HSE06@PBE predicts that a sheet of In3GaSe2S2 (space group Pm) (1 layer) (remark: doubtful) has an E_vac − E_CBM of 4.2 eV.
GFN1-xTB (tight binding) gives GaB3N4 (space group #44) (at 2 GPa) a computed lowest direct band-gap energy E_dir of 1.419 eV.
r2SCAN+U gives SrMnIrO6 (space group #149) a ΔE_f of -1.8 eV atom⁻¹.
B3LYP gives MgZn2S3 (space group Cmc21) a static dielectric constant of 8.
r2SCAN predicts that Pd9ZnIn2 (space group #123) has an imaginary dielectric function ε_2 (interband only) at 0.5 eV of 54, an imaginary dielectric function ε_2 (interband only) at 0.75 eV of 41, an imaginary dielectric function ε_2 (interband only) at 1 eV of 28, an imaginary dielectric function ε_2 (interband only) at 1.25 eV of 19, an imaginary dielectric function ε_2 (interband only) at 1.5 eV of 23 and an imaginary dielectric function ε_2 (interband only) at 2 eV of 25.
r2SCAN gives La2W2O9 (space group #2) a band gap E_g neglecting spin-orbit coupling (r2SCAN) of 3.47 eV.
r2SCAN predicts that EuZn7Ni8(CN)32 (space group #121) (remark: the magnetic order is undecided) has a maximum local magnetic moment of 6.62 Bohr magnetons, a volume magnetization μ_0M of 0.06 T and an energy gain of the FM state over the most stable alternative spin configuration of 0.0 meV per magnetic atom.
PET-OMat-S (machine-learned potential) predicts that B3As2Sb (space group #44) (-2.4% biaxial strain in the (010) plane) has a total energy per atom referenced to zero strain of 15.93 meV per atom and a mean in-plane stress (negative in compression) of -7.188 GPa.
r2SCAN with HSE06 band edges predicts that Mg(Sc) in half-Heusler ScAuSn (space group #216) has a (0/-) charge transition level above the VBM of 0.03 eV and a (0/-) charge transition level below the CBM of 0.28 eV.
PBEsol predicts that ZrNb3CrN5 (space group #160) has a DOS near E_F (about ±0.2 eV) of 0.439 states/eV per atom, a spin polarization around the Fermi energy of -8.00 % and a maximum local spin moment of 2.080 Bohr magnetons.
r2SCAN gives Zr2CrAl3 (space group #194) (remark: metallic, and in good metals electrons carry most of the heat) a Pugh ratio (K/G) of 1.29, a longitudinal sound velocity of 6.91 km s⁻¹, a transverse wave speed c_T of 4.26 km s⁻¹, an average sound velocity of 4.70 km s⁻¹, a characteristic Debye temperature Θ of 537 K and a theoretical minimum κ_L of 1.3 W m⁻¹ K⁻¹.
HSEsol gives a (010)-oriented Pb3SnS4 surface (space group #11) (10.3 Å film) a computed band gap of 1.4 eV.
r2SCAN+rVV10 predicts that C6H10INO2 (space group P-1) has a bulk modulus K of 12 GPa.
r2SCAN with spin–orbit coupling gives YMn2Si2 (space group I4/mmm) a magnetic anisotropy energy density of 1.41 MJ/m³ and an E_MCA of 0.35 meV per magnetic atom.
r2SCAN predicts that ScMg14Ag (space group #123) has a minimum magnesium–silver bond distance d_min of 2.94 Å, a Mg–Mg nearest-neighbor distance of 3.01 Å and a minimum scandium–magnesium bond distance d_min of 3.10 Å.
r2SCAN predicts that Cs2Pa3O8 (space group #12) has a volume of 22 Å³ per atom.